Simulation summary

According to r2SCAN + spin-orbit coupling, electrons in the conduction band of SnCdCu₂TeSe₃ (Cm, monoclinic) (remark: The undoped crystal's own electrons and holes change the coefficient by 10 μV/K or more up to 10¹⁸ per cm³ at 300 K, up to 10¹⁹ at 600 K and up to 10¹⁹ at 900 K, and the second set's often at heavier doping and lower temperature too. Those values hang on the gap, and on giving electrons and holes the same relaxation time. r2SCAN usually makes a gap too narrow. HSE06 gives these bands a gap of 0.53 eV) has a peak relaxation-time-normalized power factor at 600 K with S at least 100 μV K⁻¹ in absolute value of 7.4 ×10¹⁰ W/(m K² s) and a peak relaxation-time-normalized power factor at 900 K with S at least 100 μV K⁻¹ in absolute value of 17 ×10¹⁰ W/(m K² s).

According to SevenNet-l3i5+D3(BJ) (machine-learned potential), InSbF6 (C2/m) has a mean atomic volume of 17.9 Å3/atom.

According to r2SCAN+rVV10, LaCsS₂ (R-3m, rhombohedral) has a density of 4.32 g/cm3, a decomposition energy (negative if stable) of -128 meV atom⁻¹ and a cohesive energy of 4.98 eV/atom.

At the r2SCAN with HSE06 band edges level, In(Sn) in SnHfSi₂O₇ (C2, monoclinic) (in the growth regime where the defect forms most readily) shows a formation energy (EF = Eg/2) of 0.37 eV.

According to HSE06, Sr2Bi2NiMnGe2O12 (Cc) has a calculated energy gap of 1.35 eV.

According to r2SCAN, Sr₄As₂ClBr (P2/m, monoclinic) (biaxial ε∥ = +1%, (100) plane) has a mean atomic volume of 32.7 Å3/atom.

At the r2SCAN+rVV10 level, R-3m SrSn2As2(0001) on R3m ZrCl2(0001) (remark: this method failed a lab check: work of separation) shows a work per unit area to separate the interface into two free surfaces of 0.21 J m⁻².

At the r2SCAN+rVV10 level, the (001) face of Rh₄GeSbAs₂ (Pm, monoclinic) shows a surface energy γ of 1.32 J m⁻².